crystal	symmetry	method	unit-cell volume [Å³]	number of formula units Z
Tm3Fe13C2	P6/mmm	DFT-PBE	233.1	1